{"formula": "La2AuAl6Ge4", "sg": "R-3m, no. 166", "xc": "r2SCAN meta-GGA", "energy above the convex hull [meV per atom]": 0.0, "cohesive energy Ec [eV atom⁻¹]": 4.27, "DOS(EF) [per eV per atom]": 0.25, "γ_band [mJ/(mol K²)]": 7.7, "mass per unit volume [g/cm^3]": 5.52, "formation energy per atom including spin-orbit coupling [eV atom⁻¹]": -0.560}